Calculated properties

We ran r2SCAN on MnAu6Zn8 (R-3) and found that its unit cell volume (hexagonal axes) is 780.3 Å³, its number of atoms in the cell is 45 and its volume per atom is 17.34 Å³. We ran MS-PBEl on Sc2FeAl4Si2 (I4/mmm) and found that its unit cell volume (18 atoms) is 302.3 Å³. When Ge3Nb14N12 (P-6m2) is calculated with PBEsol, the unit cell volume (Z = 1) is 334.4 Å³ and the volume per atom is 11.53 Å³. When MgZn4S4Se (Imm2) is calculated with PET-MAD-S 1.6 (machine-learned potential), the unit cell volume is 415.7 Å³ and the number of formula units Z is 2. We ran PET-OMat-S+D3(BJ) (machine-learned potential) on AlPSiS (P3m1) and found that its unit cell volume is 81.22 Å³ and its number of atoms in the cell is 4. We ran r²SCAN+rVV10 on LaYH4Cl2 (Pm) and found that its unit cell volume (8 atoms) is 127.5 Å³. When Ba (P6/mmm) is calculated with LDA, the unit cell volume (1 atom) is 42.78 Å³. When K4OBrI (I4mm) is calculated with SevenNet-0 (machine-learned potential), the unit cell volume (Z = 2) is 481.9 Å³. We ran r2SCAN on TiMoVO6 (P-31c) and found that its unit cell volume (Z = 2) is 185.6 Å³. When PbF2 (Fm-3m) is calculated with LDA, the unit cell volume is 196.3 Å³ and the number of atoms in the cell is 12. We ran PBEsol on Mg2SiO4 (I4/mmm) and found that its unit cell volume is 128.3 Å³, its number of formula units Z is 2 and its volume per atom is 9.161 Å³. When La2CrTcO8 (P-1) is calculated with PBE+U, the unit cell volume (Z = 1) is 162.4 Å³ and the volume per atom is 13.53 Å³. We ran r2SCAN on BiTaO4 (Cmc2_1) and found that its unit cell volume is 333.5 Å³, its number of atoms in the cell is 24 and its volume per atom is 13.89 Å³. When GaAl6As7 (I-4m2) is calculated with PET-OMat-S+D3(BJ) (machine-learned potential), the unit cell volume (Z = 2) is 638.4 Å³ and the volume per atom is 22.80 Å³. When SrMg3Hg2 (P6/mmm) is calculated with r2SCAN, the unit cell volume (6 atoms) is 153.1 Å³ and the volume per atom is 25.51 Å³. When Sn3Ge3N8 (R3) is calculated with PBE, the unit cell volume (hexagonal axes) is 567.5 Å³, the number of atoms in the cell is 42 and the volume per atom is 13.51 Å³.